DFT results

cubic NaTaO3 (Pm-3m) by r2SCAN, of the electrons alone, at long wavelengths → real part of the refractive index 2.157, double refraction 0.000
Lu3In3GeF22 (R-3) by r2SCAN, of the electrons alone, at long wavelengths → real part of the refractive index 1.445, double refraction 0.001